- Mg2SSe (space group R-3m), Yb-on-Mg substitution (Yb_Mg), at the allowed chemical potentials that minimize its formation energy: r2SCAN with HSE06 band edges formation energy (charge +2, Fermi level at VBM) -0.27 eV, formation energy (charge +1, Fermi level at VBM) -0.82 eV, formation energy (charge 0, Fermi level at VBM) 0.45 eV
- hafnium zirconate (space group P2_1), missing Hf atom (V_Hf), at the allowed chemical potentials that minimize its formation energy: r2SCAN with HSE06 band edges (remark: further charges may be stable) formation energy (charge +2, Fermi level at VBM) 5.35 eV, formation energy (charge +1, Fermi level at VBM) 5.63 eV, formation energy (charge 0, Fermi level at VBM) 6.77 eV, formation energy (charge -1, Fermi level at VBM) 8.28 eV, formation energy (charge -2, Fermi level at VBM) 9.99 eV, formation energy (charge -3, Fermi level at VBM) 11.80 eV
- β-platinum(IV) oxide, Cl-on-O substitution (Cl_O), Δμ from equilibrium with the host's decomposition products: r2SCAN with HSE06 band edges (remark: further charges may be stable) formation energy (charge +1, Fermi level at VBM) 1.96 eV
- AgAlCd2S4 (space group I-42m), Li-on-Cd substitution (Li_Cd), at the allowed chemical potentials that minimize its formation energy: r2SCAN with HSE06 band edges (remark: further charges may be stable) formation energy (charge +1, Fermi level at VBM) 1.35 eV, formation energy (charge 0, Fermi level at VBM) 0.89 eV, formation energy (charge -1, Fermi level at VBM) 1.50 eV
- HfMgMoO6 (space group P4_2nm), missing Hf atom (V_Hf), at the allowed chemical potentials that minimize its formation energy: r2SCAN with HSE06 band edges (remark: further charges may be stable) formation energy (charge +1, Fermi level at VBM) 3.56 eV, formation energy (charge 0, Fermi level at VBM) 4.70 eV, formation energy (charge -1, Fermi level at VBM) 6.02 eV, formation energy (charge -2, Fermi level at VBM) 7.71 eV, formation energy (charge -4, Fermi level at VBM) 9.08 eV
- strontium trisulfide (space group Aea2), Br-on-S substitution (Br_S), Wyckoff position 8b at (0.14, 0.17, 0.64), most favourable chemical potential limit for the defect: r2SCAN+rVV10 with HSE06 band edges (remark: further charges may be stable) formation energy (charge 0, Fermi level at VBM) 0.77 eV, formation energy (charge -1, Fermi level at VBM) 1.09 eV
- AgBiP2S6 (space group P-1), F-on-S substitution (F_S), 2i, frac. coords. 0.18 0.82 0.08, growth conditions minimizing the defect's E_form: r2SCAN+rVV10 with HSE06 band edges formation energy (charge +3, Fermi level at VBM) -0.24 eV, formation energy (charge +1, Fermi level at VBM) -0.40 eV, formation energy (charge -1, Fermi level at VBM) 2.58 eV
- AGS (space group Pna2_1), Co-on-Ga substitution (Co_Ga), at the allowed chemical potentials that minimize its formation energy: r2SCAN with HSE06 band edges formation energy (charge +2, Fermi level at VBM) 0.79 eV, formation energy (charge +1, Fermi level at VBM) 0.47 eV, formation energy (charge 0, Fermi level at VBM) 0.71 eV, formation energy (charge -1, Fermi level at VBM) 1.67 eV, formation energy (charge -2, Fermi level at VBM) 4.75 eV
- RhSSn (space group P2_1/c), N-on-S substitution (N_S), at the allowed chemical potentials that minimize its formation energy: r2SCAN with HSE06 band edges formation energy (charge +1, Fermi level at VBM) 3.56 eV, formation energy (charge 0, Fermi level at VBM) 3.57 eV, formation energy (charge -1, Fermi level at VBM) 3.71 eV
- anti-CdCl2-type cesium monoxide, F-on-O substitution (F_O), at the allowed chemical potentials that minimize its formation energy: r2SCAN+rVV10 with HSE06 band edges formation energy (charge +1, Fermi level at VBM) -1.68 eV, formation energy (charge 0, Fermi level at VBM) 0.53 eV
- chalcopyrite-ordered As2GaIn, interstitial As (As_i), at the allowed chemical potentials that minimize its formation energy: r2SCAN+rVV10 with HSE06 band edges (remark: further charges may be stable) formation energy (charge +1, Fermi level at VBM) 2.40 eV, formation energy (charge -1, Fermi level at VBM) 3.94 eV
- alpha-magnesium sulphate, F-on-O substitution (F_O), 8f site at (0, 0.25, 0.06), most favorable growth conditions for the defect: r2SCAN with HSE06 band edges formation energy (charge +1, Fermi level at VBM) -1.33 eV, formation energy (charge 0, Fermi level at VBM) 2.06 eV, formation energy (charge -1, Fermi level at VBM) 5.91 eV
- AgAlCd2Te4 (space group I-42m), Cr-on-Al substitution (Cr_Al), at the allowed chemical potentials that minimize its formation energy: r2SCAN+rVV10 with HSE06 band edges formation energy (charge +1, Fermi level at VBM) 0.83 eV, formation energy (charge 0, Fermi level at VBM) 1.18 eV, formation energy (charge -1, Fermi level at VBM) 2.23 eV, formation energy (charge -2, Fermi level at VBM) 4.15 eV
- strontium lanthanum gallate (space group I4mm), Ga on the La site (Ga_La), at the allowed chemical potentials that minimize its formation energy: r2SCAN with HSE06 band edges formation energy (charge +1, Fermi level at VBM) 1.35 eV, formation energy (charge 0, Fermi level at VBM) 2.22 eV, formation energy (charge -2, Fermi level at VBM) 9.55 eV
- Li4NbO12Ta3 (space group R3), Ti-on-Ta substitution (Ti_Ta), 3a site (0, 0, 0.89), most favorable growth conditions for the defect: r2SCAN with HSE06 band edges formation energy (charge -1, Fermi level at VBM) 2.93 eV
- MgCd4S5 (space group R3m), Li on Cd's site, site 3a at 0 0 0.8, in the growth that favours it most: r2SCAN+rVV10 with HSE06 band edges formation energy (charge +1, Fermi level at VBM) 1.04 eV, formation energy (charge 0, Fermi level at VBM) 1.11 eV, formation energy (charge -1, Fermi level at VBM) 1.53 eV